Calculated properties

Calculations on the MnCoNi2(110) surface (#47) (film 8.3 angstroms in thickness) with DFT (PBE) yield a work function of 4.70 eV.